CuMgLuAs2 (P3m1)
functional: r²SCAN, on the structure from HSE06
electronic permittivity in r2SCAN: 12.71

calcium magnesium nitride (CaMg2N2) (P-3m1)
functional: r²SCAN, on the structure from HSE06
electronic permittivity in r2SCAN: 5.15

MgSbAs (I212121)
functional: r²SCAN, on the structure from r²SCAN+rVV10
electronic permittivity in r2SCAN: 11.57

Bi2C2O10S (P-421m)
functional: r²SCAN, on the structure from r²SCAN
electronic permittivity in r2SCAN: 3.00

LiAl(CN2)2 (C2/c)
functional: r²SCAN, on the structure from r²SCAN
electronic permittivity in r2SCAN: 3.46

Pd2SeS3 (P1)
functional: r²SCAN, on the structure from r²SCAN+rVV10
electronic permittivity in r2SCAN: 12.02

MoNaO3F (Pc)
functional: r²SCAN, on the structure from HSE06
electronic permittivity in r2SCAN: 3.17